Computed values

Compound	Space group	System	Method	Remark	Result
Zn<sub>2</sub>TaN<sub>3</sub>	Cmc2<sub>1</sub>, #36	Li-on-Zn substitution	r2SCAN with HSE06 band edges	further charges may be stable	(0/-) CTL above the VBM 0.36 eV; (0/-) CTL below the CBM 3.14 eV
SrTe<sub>3</sub>O<sub>8</sub>	P4<sub>2</sub>/m, #84	C-on-O substitution, site 8k at 0.19 0.59 0.19	HSE06	-	(4+/2+) CTL above the VBM 0.90 eV; (4+/2+) CTL below the CBM 2.83 eV; (2+/0) CTL above the VBM 2.28 eV; (2+/0) CTL below the CBM 1.45 eV
KNdS<sub>2</sub>	R-3m, #166	Mg-on-Nd substitution	r2SCAN+rVV10 with HSE06 band edges	further charges may be stable; 4f levels left out	(+/0) CTL above the VBM 0.68 eV; (+/0) CTL below the CBM 2.45 eV; (0/-) CTL above the VBM 0.74 eV; (0/-) CTL below the CBM 2.39 eV
ferroelectric orthorhombic HfO<sub>2</sub>	-	Si-on-Hf substitution paired with an Al-on-Hf substitution	PBE0	the host may rearrange around Al_Hf–Si_Hf(+1)	(+/0) CTL above the VBM 1.24 eV
LiTaO<sub>3</sub>	Pnma, #62	F-on-O substitution, site 4c at 0.39 0.25 0.69	HSE06	further charges may be stable	(+/0) CTL above the VBM 4.24 eV; (+/0) CTL below the CBM 0.00 eV
BaCa2(CO3)2F2	Cmcm	O on F's site	r2SCAN with HSE06 band edges	-	(0/-) CTL above the VBM 2.36 eV; (0/-) CTL below the CBM 4.42 eV
BaSc2Si3O10	P21/m	Al on Si's site, site 2e at 0.43 0.25 0.01	r2SCAN with HSE06 band edges	further charges may be stable	(0/-) CTL above the VBM 1.30 eV; (0/-) CTL below the CBM 5.54 eV
ordered Mg<sub>0.5</sub>Cd<sub>0.5</sub>Te	P3m1, #156	Cd self-interstitial	HSE06	further charges may be stable	(2+/+) CTL above the VBM 0.99 eV; (2+/+) CTL below the CBM 1.24 eV; (+/0) CTL above the VBM 1.36 eV; (+/0) CTL below the CBM 0.87 eV